First-principles data

SnTe₃ (P4/mmm, no. 123) / LDA (remark: without LO-TO splitting) / top optical phonon: 151 cm⁻¹
β-HfMo2O8 (C2/c), +2% biaxial strain in the (001) plane / r2SCAN (remark: without LO-TO splitting) / top optical phonon: 1027 cm⁻¹
Ag₈Cu (I4/mmm, no. 139) / GFN1-xTB (tight binding) (remark: without LO-TO splitting) / top optical phonon: 154 cm⁻¹
Ca2Co3Au (R-3m), +2% biaxial strain in the (10-10) plane, other dimensions held / CHGNet 0.3.0 (machine-learned potential) (remark: without LO-TO splitting) / top optical phonon: 209 cm⁻¹
V2GeC (P63/mmc) / revTPSS (remark: without LO-TO splitting) / top optical phonon: 697 cm⁻¹
Al₃GaN₃As (P3m1, no. 156) / r2SCAN (remark: doubtful: the k-mesh, or the interpolation on it, may be too coarse; without LO-TO splitting) / top optical phonon: 724 cm⁻¹
ordered In₀.₄Sc₀.₆N (R3m, no. 160) / PBEsol (remark: without LO-TO splitting) / top optical phonon: 670 cm⁻¹
MnTiBa₂Se₆ (P3̄m1, no. 164), +2.25% biaxial strain in (0001), no Poisson relaxation / SevenNet-l3i5 (machine-learned potential) (remark: not the ground state; without LO-TO splitting) / top optical phonon: 259 cm⁻¹
Ti2NiF9 (P-3m1) / r2SCAN (remark: doubtful; without LO-TO splitting) / top optical phonon: 703 cm⁻¹
RbBrF (I4/mmm) / r2SCAN (remark: without LO-TO splitting) / top optical phonon: 288 cm⁻¹
YSi₂TaO₈ (I4̄m2, no. 119) / PBEsol (remark: without LO-TO splitting) / top optical phonon: 1046 cm⁻¹
cubic perovskite FeBaO₃ / PET-OMat-S (machine-learned potential) (remark: without LO-TO splitting) / top optical phonon: 425 cm⁻¹